First-principles data

CuF₆LiSc (P4₂nm, No. 102) was studied in r²SCAN+U, where its E_above_hull equals 22 meV atom⁻¹ and its mass density equals 3.70 g/cm³.
Within r²SCAN, CuNNb₃ (Cmcm, No. 63) is found to have an interband imaginary permittivity ε″ at 0.5 eV of 59, an interband imaginary permittivity ε″ at 0.75 eV of 49, an interband imaginary permittivity ε″ at 1 eV of 39, an interband imaginary permittivity ε″ at 1.25 eV of 32, an interband imaginary permittivity ε″ at 1.5 eV of 30 and an interband imaginary permittivity ε″ at 2 eV of 26.
Within r²SCAN, the (110) surface of In₂OTi₆ (C2/m, No. 12) (terminated by TiIn over 2 Ti) is found to have a surface energy γ of 1.7 J m-2.
CaCrMgNaO₁₂Si₄ (C2, No. 5) was studied in r²SCAN+U, where its nearest-neighbour Si–O distance equals 1.59 Å, its nearest-neighbour Cr–O distance equals 1.97 Å, its nearest-neighbour Mg–O distance equals 2.02 Å, its nearest-neighbour Ca–O distance equals 2.35 Å and its nearest-neighbour Na–O distance equals 2.37 Å.
Si(100) contacted by NiGa was studied in r²SCAN with HSE06 band edges (remark: this method failed a lab check: a barrier's change between two nitrides or other such compounds on Si or Ge), where its n-type SBH equals 0.488 eV and its p-type SBH equals 0.631 eV.
rock-salt vanadium monoxide (Fm3̄m, No. 225) (cell and ions relaxed in r2SCAN+U) was studied in PBEsol with ACBN0's U's, where its calculated electronic band gap equals 2.9 eV.
A vacant O site in carlfriesite (CaO₈Te₃) (frac. coords [0.1, 0.24, 0.12], Wyckoff symbol 8f) was studied in DD-RSH-CAM (remark: From another starting structure this defect rearranged the whole cell, so a lower form exists, its energies are upper limits, and its levels may be wrong), where its transition level (2+/0) above Ev equals 1.87 eV and its transition level (2+/0) below Ec equals 2.79 eV.
Within r²SCAN, CoPt₂Zr (I4/mmm, No. 139) is found to have a net magnetization of 0.4 Bohr magnetons per atom.